First-principles data

Q: What does vdW-DF-cx give for L12 Pt₃Sc [Pm3̄m]?
A: The unit cell volume (4 atoms) is 62.08 Å³.

Q: What does PW91 give for TaNbCN [P3m1]?
A: The unit cell volume (4 atoms) is 44.00 Å³.

Task: estimate the MS2 result for Ba₂STe [R3̄m].
Answer: cell volume V (hexagonal axes, 12 atoms) 452.8 Å³ and volume per atom 37.73 Å³

Task: estimate the GGA-PBEsol result for ScInAlN3 [P3m1].
Answer: volume of the unit cell 64.25 Å³ and number of formula units Z 1

Task: estimate the rVV10 result for Br₅ITi₂ [Amm2].
Answer: volume of the conventional unit cell 472.2 Å³ and number of formula units Z 2

Q: What does GGA-PBEsol give for As₄Fe₂MoW [Pm]?
A: The unit cell volume is 118.8 Å³, the number of atoms in the cell is 8 and the volume per atom is 14.86 Å³.

Q: What does r2SCAN+SOC give for Cu₄MgTi [Cmmm]?
A: The volume of the unit cell is 159.2 Å³ and the number of formula units Z is 2.

Task: estimate the r²SCAN result for HNaTe [P2₁/m].
Answer: unit cell volume 144.8 Å³, number of formula units Z 2 and volume per atom 24.13 Å³

Q: What does r²SCAN give for Ag₅In₂Sn [I4/mmm]?
A: The volume of the conventional unit cell is 316.6 Å³ and the number of atoms in the cell is 16.

Q: What does AM05 give for O₄Si₃ [Pbam]?
A: The volume of the unit cell (14 atoms) is 141.1 Å³.

Q: What does PET-OMat-S (machine-learned potential) give for BiYZr [I4/mmm]?
A: The unit cell volume is 320.3 Å³ and the number of formula units Z is 4.

Task: estimate the r²SCAN result for BiCaMg₂P [P3m1].
Answer: cell volume 128.1 Å³ and number of atoms in the cell 5

Q: What does r²SCAN give for Nb₂SbTi₃ [Amm2]?
A: The unit cell volume (12 atoms) is 219.5 Å³.

Task: estimate the GGA-PBEsol result for Li₂Sr₂Te₅Th [C2/m].
Answer: unit-cell volume 625.3 Å³ and number of atoms in the cell 20

Task: estimate the r²SCAN result for SrPdZnGa2 [I-4m2].
Answer: cell volume V (10 atoms) 201.9 Å³ and volume per atom 20.19 Å³

Q: What does GGA-PBEsol give for SrRu2GeAs [I4mm]?
A: The unit cell volume (10 atoms) is 186.4 Å³ and the volume per atom is 18.64 Å³.

Q: What does SevenNet-l3i5+D3(BJ) (machine-learned potential) give for C₁₆H₂₂Br₆F₂Sb₂Sn [P1̄]?
A: The conventional cell volume is 657.1 Å³ and the number of formula units Z is 1.

Task: estimate the r²SCAN result for Ga₅InS₆ [Cm].
Answer: unit-cell volume (24 atoms) 560.9 Å³ and volume per atom 23.37 Å³

Task: estimate the HSE06+D3 result for Cu₃SbSe₃ [Pnma].
Answer: unit-cell volume (28 atoms) 548.5 Å³

Task: estimate the r2SCAN+rVV10 result for Pt₂Sc₂Sn [P4/mbm].
Answer: volume of the unit cell 188.0 Å³ and number of formula units Z 2

Task: estimate the HSE06+D3 result for matlockite-type FIPb.
Answer: conventional cell volume 151.7 Å³, number of atoms in the cell 6 and volume per atom 25.28 Å³

Task: estimate the PET-OMAD-S (machine-learned potential) result for GeSi₅ [P3m1].
Answer: cell volume V 122.5 Å³ and number of atoms in the cell 6

Task: estimate the rSCAN result for L12 Pd3Sn [Pm-3m].
Answer: unit cell volume (4 atoms) 64.26 Å³ and volume per atom 16.07 Å³

Q: What does EAM (force field) give for PdPt₂ [P6₃/mmc]?
A: The unit cell volume (6 atoms) is 92.28 Å³.

Task: estimate the PBE+D3(BJ) result for MoNbSe₂Te₂ [P6̄m2].
Answer: unit cell volume 133.8 Å³ and number of formula units Z 1

Task: estimate the r²SCAN result for cubic BaO₃Ti.
Answer: volume of the unit cell (5 atoms) 64.39 Å³

Task: estimate the HISS result for Ti2VMo2 [R-3m].
Answer: unit cell volume (hexagonal axes, Z = 3) 228.9 Å³

Q: What does r2SCAN, at 300 K with vibrations give for spinel Cr₂S₄Zn [Fd3̄m]?
A: The unit cell volume (56 atoms) is 1010 Å³.

Q: What does r2SCAN+rVV10 give for Cu₂In₃Y₃ [P6̄2m]?
A: The unit cell volume (Z = 1) is 180.4 Å³ and the volume per atom is 22.55 Å³.

Task: estimate the r2SCAN+U result for Bi2CoGaO6 [Cm].
Answer: cell volume 263.4 Å³ and number of formula units Z 2

Task: estimate the SevenNet-0+D3(BJ) (machine-learned potential) result for LiO [C2/m].
Answer: unit cell volume (8 atoms) 71.89 Å³

Task: estimate the GGA-PBEsol result for HfMoNa₂O₆ [R3].
Answer: unit-cell volume (hexagonal axes) 357.2 Å³ and number of formula units Z 3